Compound  Symmetry  Theory  Result
Cr7(PO4)6  P-1  HSE06  conventional cell volume (37 atoms) 405.1 Å³
Zr2PdN  R-3m  r²SCAN  cell volume V (hexagonal axes, Z = 3) 189.3 Å³
Pt4ZnInSi  P4/mmm  r²SCAN  unit cell volume (Z = 1) 109.8 Å³; volume per atom 15.69 Å³
RuNi  R-3m  PBEsol  cell volume V (hexagonal axes) 72.15 Å³; number of formula units Z 3
TiRuIrAl  P4mm  PBEsol  volume of the conventional unit cell 55.32 Å³; number of atoms in the cell 4
Sr2Cu9Ga8  R-3m  r²SCAN  conventional cell volume (hexagonal axes) 883.5 Å³; number of formula units Z 3
BaSrI3Cl  R3m  SevenNet-l3i5 (machine-learned potential)  unit cell volume (hexagonal axes, 18 atoms) 782.6 Å³; volume per atom 43.48 Å³
cuprite Cu2O  -  PET-OMat-S (machine-learned potential)  cell volume (6 atoms) 78.56 Å³
Ca3SiO  Pnma  HSE06  unit cell volume 417.0 Å³; number of formula units Z 4
CsNa2As  Fm-3m  SCAN  conventional cell volume 456.9 Å³; number of formula units Z 4; volume per atom 28.56 Å³
Li2CrO3  Ama2  r2SCAN+U  unit cell volume (48 atoms) 474.7 Å³
V2Cr3Fe  R-3m  MACE-MPA-0 (machine-learned potential)  unit cell volume (hexagonal axes, Z = 3) 220.3 Å³
Ti2NbAl9  Immm  PET-MAD-S 1.6 (machine-learned potential)  unit cell volume (24 atoms) 376.1 Å³
NdZr3Ta2  Cmcm  r²SCAN  volume of the unit cell 3334 Å³; number of atoms in the cell 144
Cs4Ba3Bi(CO3)4SeF3  Pmm2  rev-vdW-DF2  cell volume (28 atoms) 560.3 Å³; volume per atom 20.01 Å³
Ag3SnAs7  P21/m  r²SCAN  cell volume V 514.1 Å³; number of formula units Z 2
SrCaAu2P2  P-3m1  r²SCAN  volume of the unit cell (6 atoms) 131.8 Å³; volume per atom 21.97 Å³
FeO2  P21/c  r2SCAN+U  unit-cell volume (Z = 4) 130.9 Å³
Sc2Pt2Ni2ZnIn  P-4m2  PBEsol  conventional cell volume 122.5 Å³; number of formula units Z 1
Sr2Bi2O7  Imma  PBEsol  cell volume 663.1 Å³; number of formula units Z 4
SnGeSb2Se5  Cm  r²SCAN  volume of the unit cell (Z = 2) 505.9 Å³
MoIn5Se2  P-3m1  r2SCAN+rVV10  unit cell volume 382.7 Å³; number of formula units Z 2
BaY2S4  Cmcm  r2SCAN+rVV10  cell volume V 717.9 Å³; number of formula units Z 4
Hf3NbC2Si2  P3m1  r²SCAN  unit cell volume 119.9 Å³; number of formula units Z 1